| Compound | Space group | Case | Theory | Remark | Result |
|---|---|---|---|---|---|
| Sr2ScAlO5 | Ima2 | electrons | HSE06+SOC | - | highest power factor over relaxation time (300 K) 3.0 ×10¹⁰ W/(m K² s); highest power factor over relaxation time (600 K) 8.0 ×10¹⁰ W/(m K² s); highest power factor over relaxation time (900 K) 14 ×10¹⁰ W/(m K² s) |
| Cu₂MgSiS₄ | Pmn2₁ | holes | HSE06+SOC | - | highest power factor over relaxation time (with a coefficient of at least 100 microvolt per K, 300 K) 6.9 ×10¹⁰ W/(m K² s) |
| GeP₂S₆ | R3 | conduction-band electrons | r²SCAN+SOC | The undoped crystal's own electrons and holes change the coefficient by 10 μV/K or more up to 10¹⁸ per cm³ at 900 K, and the second set's often at heavier doping and lower temperature too. Those values hang on the gap, and on giving electrons and holes the same relaxation time. r2SCAN usually makes a gap too narrow. HSE06 gives these bands a gap of 1.79 eV | highest power factor over relaxation time (300 K) 16 ×10¹⁰ W/(m K² s); highest power factor over relaxation time (600 K) 28 ×10¹⁰ W/(m K² s); highest power factor over relaxation time (900 K) 31 ×10¹⁰ W/(m K² s) |
| K₂Sn₂O₃ | I2₁3 | conduction-band electrons | r²SCAN+SOC | - | highest power factor over relaxation time (with a coefficient of at least 100 microvolt per K, 300 K) 5.4 ×10¹⁰ W/(m K² s) |